Within DFT (r2SCAN), L12 Ni3Mn in Pm-3m is found to have a net magnetic moment of 5.53 μB/formula unit. NiAs-type aluminium arsenide was studied in DFT (r2SCAN), where its net magnetic moment equals 0.00 μB per formula unit. ScCoBi7 in P3 was studied in r²SCAN+rVV10, where its total magnetic moment per formula unit equals 1.79 μ_B. Within hybrid DFT (HSE06), double perovskite Ba2ZnMoO6 is found to have a total spin moment of 0.00 μB/formula unit. Na5AgSb2 in R-3m was studied in r²SCAN+rVV10, where its net moment per formula unit equals 0.00 μB. K2La2V3O10 in I4/mmm, No. 139 was studied in DFT (PBE) (remark: another spin order may be lower), where its total magnetic moment per formula unit equals 2.43 μB. Within hybrid DFT (HSE06), Ca4Mg5V6O24 in I4122, No. 98 is found to have a net magnetic moment of 0.00 μB/formula unit. Within DFT (r2SCAN), LuScNi3B6 in Amm2 is found to have a total magnetic moment per formula unit of 0.00 μ_B. Ho2MgTe4 in Fd-3m, No. 227 was studied in DFT (r2SCAN) (remark: 4f moments left out), where its magnetic moment per formula unit equals 0.00 μB. Within r²SCAN+rVV10, P12O25 in Pmn21, No. 31 is found to have a net magnetic moment of 0.00 μB/formula unit. Within r²SCAN+rVV10, Rb2TcI6 in Fm-3m, No. 225 is found to have a net magnetic moment of 0.00 μB per formula unit. K2MnIrO6 in Fm-3m, No. 225 was studied in DFT (r2SCAN), where its total spin moment equals 0.53 μB per formula unit. PtSnO in P21/c, No. 14 was studied in r²SCAN+rVV10, where its magnetic moment per formula unit equals 0.00 μB. Within DFT (PBEsol), Nb3N2 in C2/m, No. 12 is found to have a total spin moment of 0.00 μB/formula unit. Ga8C3N4 in R-3m, No. 166 was studied in DFT (r2SCAN), where its total magnetic moment equals 0.00 μB per formula unit. Within r²SCAN+rVV10, NiIrCo2 in F222, No. 22 (remark: another spin order may be lower) is found to have a total spin moment of 5.51 μB/formula unit. CaMnO3 (calcium manganese oxide) in P63/mmc, No. 194 was studied in PW91 (remark: not the ground state), where its magnetic moment per formula unit equals 3.00 μB. Within r²SCAN+rVV10, VHfS3Se in P3m1, No. 156 (remark: another spin order may be lower) is found to have a total spin moment of 1.03 μB/formula unit. Within r²SCAN+rVV10, Ba3PdP in P21/c, No. 14 is found to have a net magnetic moment of 0.76 μB per formula unit. Within r²SCAN+rVV10, BiZn6InSn4O6 in Cm, No. 8 is found to have a net magnetic moment of 0.00 μB/formula unit. Within r²SCAN+rVV10, NaSiP in P63mc is found to have a total spin moment of 0.00 μB/formula unit. Within DFT (PBEsol), VPd5Se in P4/mmm is found to have a total magnetic moment per formula unit of 1.66 μ_B. Na2MnCl4 in Pbam, No. 55 was studied in hybrid DFT (HSE06) (remark: other calculations of this phase find no net moment), where its magnetic moment equals 5.00 μB/formula unit. Within DFT (r2SCAN), Y2ScZn in P4mm, No. 99 is found to have a total spin moment of 0.00 μB per formula unit. tetragonal LNO327 was studied in r²SCAN+U (remark: the magnetic order is undecided), where its net moment equals 3.0 μB/formula unit. Ag2PdO2 in Immm, No. 71 was studied in hybrid DFT (HSE06), where its magnetic moment per formula unit equals 0.00 μB. Within DFT (r2SCAN), Nb2N (niobium subnitride) in P-3m1, No. 164 is found to have a magnetic moment per formula unit of 0.00 μB. LuCdO(BO3) in Pnma was studied in DFT (r2SCAN), where its total magnetic moment per formula unit equals 0.00 μB. Within r²SCAN+rVV10, Ac4AsTe3 in Cmmm, No. 65 is found to have a total magnetic moment per formula unit of 0.00 μB. KGa in Pnma, No. 62 was studied in DFT (r2SCAN), where its net magnetic moment equals 0.00 μB/formula unit. Within PBE+U, Li2FeV3O8 in Cmc21, No. 36 (remark: another spin order may be lower) is found to have a magnetic moment of 0.99 μB per formula unit. SrMg4Ti in P-6m2, No. 187 was studied in DFT (r2SCAN) (remark: another spin order may be lower), where its magnetic moment per formula unit equals 1.72 μB.